Simulation summary

* tetragonal Ru$_{2}$Si$_{3}$ in P$\bar{4}$c2, CB electrons: r2SCAN + SOC (remark: The undoped crystal's own electrons and holes change the coefficient by 10 μV/K or more up to 10¹⁸ per cm³ at 600 K and up to 10¹⁹ at 900 K, and the second set's often at heavier doping and lower temperature too. Those values, of which some even have their sign reversed, hang on the gap, and on giving electrons and holes the same relaxation time. HSE06 gives these bands a gap of 0.87 eV) thermoelectric power at 900 K and a carrier density of 1e+18 cm⁻³ 89 μV K⁻¹, thermoelectric power at 900 K and a carrier density of 1e+19 cm⁻³ -218 μV K⁻¹, thermoelectric power at 900 K and a carrier density of 1e+20 cm⁻³ -322 μV K⁻¹, thermoelectric power at 900 K and a carrier density of 1e+21 cm⁻³ -142 μV K⁻¹
* IrSF in P3m1, CB electrons: r2SCAN + SOC (remark: The undoped crystal's own electrons and holes change the coefficient by 10 μV/K or more up to 10¹⁸ per cm³ at 900 K, and the second set's often at heavier doping and lower temperature too. Those values hang on the gap, and on giving electrons and holes the same relaxation time. r2SCAN usually makes a gap too narrow. HSE06 gives these bands a gap of 1.90 eV) thermoelectric power at 900 K and a carrier density of 1e+18 cm⁻³ -634 μV K⁻¹, thermoelectric power at 900 K and a carrier density of 1e+19 cm⁻³ -617 μV K⁻¹, thermoelectric power at 900 K and a carrier density of 1e+20 cm⁻³ -421 μV K⁻¹, thermoelectric power at 900 K and a carrier density of 1e+21 cm⁻³ -223 μV K⁻¹
* Zn(HSO$_{4}$)$_{2}$ in P2$_{1}$/c, hole carriers: HSE06 + SOC thermoelectric power at 900 K and a carrier density of 1e+18 cm⁻³ 786 μV K⁻¹, thermoelectric power at 900 K and a carrier density of 1e+19 cm⁻³ 588 μV K⁻¹, thermoelectric power at 900 K and a carrier density of 1e+20 cm⁻³ 391 μV K⁻¹, thermoelectric power at 900 K and a carrier density of 1e+21 cm⁻³ 200 μV K⁻¹
* calcium tin selenide (Ca$_{4}$SnSe$_{5}$) in C2/m, hole carriers: r2SCAN + SOC thermoelectric power at 900 K and a carrier density of 1e+18 cm⁻³ 730 μV K⁻¹, thermoelectric power at 900 K and a carrier density of 1e+19 cm⁻³ 532 μV K⁻¹, thermoelectric power at 900 K and a carrier density of 1e+20 cm⁻³ 334 μV K⁻¹, thermoelectric power at 900 K and a carrier density of 1e+21 cm⁻³ 138 μV K⁻¹
* tetragonal SiS$_{2}$ in I$\bar{4}$2d, CB electrons: r2SCAN + SOC thermoelectric power at 900 K and a carrier density of 1e+18 cm⁻³ -664 μV K⁻¹, thermoelectric power at 900 K and a carrier density of 1e+19 cm⁻³ -467 μV K⁻¹, thermoelectric power at 900 K and a carrier density of 1e+20 cm⁻³ -283 μV K⁻¹, thermoelectric power at 900 K and a carrier density of 1e+21 cm⁻³ -138 μV K⁻¹
* Cs2PtF6 in P-3m1, electrons: HSE06 + SOC (remark: The electrons are so heavy that they may hop rather than move in bands, which the calculation assumes) thermoelectric power at 900 K and a carrier density of 1e+18 cm⁻³ -827 μV K⁻¹, thermoelectric power at 900 K and a carrier density of 1e+19 cm⁻³ -628 μV K⁻¹, thermoelectric power at 900 K and a carrier density of 1e+20 cm⁻³ -430 μV K⁻¹, thermoelectric power at 900 K and a carrier density of 1e+21 cm⁻³ -230 μV K⁻¹
* PtGeS in Pca21, electrons: r2SCAN + SOC (remark: The undoped crystal's own electrons and holes change the coefficient by 10 μV/K or more up to 10¹⁸ per cm³ at 900 K, and the second set's often at heavier doping and lower temperature too. Those values hang on the gap, and on giving electrons and holes the same relaxation time. r2SCAN usually makes a gap too narrow. HSE06 gives these bands a gap of 1.39 eV) thermoelectric power at 900 K and a carrier density of 1e+18 cm⁻³ -585 μV K⁻¹, thermoelectric power at 900 K and a carrier density of 1e+19 cm⁻³ -426 μV K⁻¹, thermoelectric power at 900 K and a carrier density of 1e+20 cm⁻³ -244 μV K⁻¹, thermoelectric power at 900 K and a carrier density of 1e+21 cm⁻³ -117 μV K⁻¹
* CaZn2F6 in P-31m, electrons: r2SCAN + SOC thermoelectric power at 900 K and a carrier density of 1e+18 cm⁻³ -559 μV K⁻¹, thermoelectric power at 900 K and a carrier density of 1e+19 cm⁻³ -362 μV K⁻¹, thermoelectric power at 900 K and a carrier density of 1e+20 cm⁻³ -176 μV K⁻¹
* β-MgAgSb in P4/nmm, CB electrons: r2SCAN + SOC (remark: The undoped crystal's own electrons and holes change the coefficient by 10 μV/K or more up to 10²¹ per cm³ at 300 K, up to 10²¹ at 600 K and up to 10²¹ at 900 K, and the second set's often at heavier doping and lower temperature too. Those values, of which some even have their sign reversed, hang on the overlap, and on giving electrons and holes the same relaxation time. r2SCAN can close a real gap. HSE06 gives these bands no gap) thermoelectric power at 900 K and a carrier density of 1e+18 cm⁻³ 15 μV K⁻¹, thermoelectric power at 900 K and a carrier density of 1e+19 cm⁻³ 15 μV K⁻¹, thermoelectric power at 900 K and a carrier density of 1e+20 cm⁻³ 12 μV K⁻¹, thermoelectric power at 900 K and a carrier density of 1e+21 cm⁻³ -29 μV K⁻¹
* Na(CH$_{4}$ON$_{2}$)Cl·H$_{2}$O in C2, hole carriers: HSE06 + SOC thermoelectric power at 900 K and a carrier density of 1e+18 cm⁻³ 813 μV K⁻¹, thermoelectric power at 900 K and a carrier density of 1e+19 cm⁻³ 614 μV K⁻¹, thermoelectric power at 900 K and a carrier density of 1e+20 cm⁻³ 416 μV K⁻¹, thermoelectric power at 900 K and a carrier density of 1e+21 cm⁻³ 214 μV K⁻¹
* SrNiC2 in Amm2, holes: HSE06 + SOC thermoelectric power at 900 K and a carrier density of 1e+18 cm⁻³ 44 μV K⁻¹, thermoelectric power at 900 K and a carrier density of 1e+19 cm⁻³ 232 μV K⁻¹, thermoelectric power at 900 K and a carrier density of 1e+20 cm⁻³ 273 μV K⁻¹, thermoelectric power at 900 K and a carrier density of 1e+21 cm⁻³ 125 μV K⁻¹
* silver magnesium tin sulfide (Ag$_{2}$MgSnS$_{4}$) in P$\bar{4}$2m, CB electrons: HSE06 + SOC thermoelectric power at 900 K and a carrier density of 1e+18 cm⁻³ -498 μV K⁻¹, thermoelectric power at 900 K and a carrier density of 1e+19 cm⁻³ -306 μV K⁻¹, thermoelectric power at 900 K and a carrier density of 1e+20 cm⁻³ -149 μV K⁻¹